- monoclinic TaCo2B2 (#12): r²SCAN magnetic moment per atom 0.0 Bohr magnetons per atom
- Rb2PbUTe4 (P2/m): r2SCAN+rVV10 magnetic moment per atom 0.0 Bohr magnetons per atom
- CsVAs2O7 (C2), +1.5% biaxial strain in the (010) plane: vdW-DF-cx magnetic moment per atom 0.2 Bohr magnetons per atom
- orthorhombic ordered Ba0.4Sr0.4Ca0.2 (#71): r²SCAN magnetic moment per atom 0.0 Bohr magnetons per atom
- C15 ScNi2: LAK magnetic moment per atom 0.0 Bohr magnetons per atom
- trigonal Rb3WCl2F6 (#164): r2SCAN+U magnetic moment per atom 0.0 Bohr magnetons per atom
- cubic NbCuCo4 (#216): LDA (VWN) magnetic moment per atom 0.5 Bohr magnetons per atom
- tetragonal TiMn12 (#115): r²SCAN magnetic moment per atom 0.1 Bohr magnetons per atom